Computed values

Q: What does PET-MAD-S 1.6 (machine-learned potential) give for 3R-copper indium oxide?
A: The volume of the conventional unit cell (hexagonal axes, 12 atoms) is 163.8 Å³.

Q: What does SevenNet-l3i5 (machine-learned potential) give for TlPF4 (C2)?
A: The volume of the unit cell is 251.5 Å³ and the number of formula units Z is 2.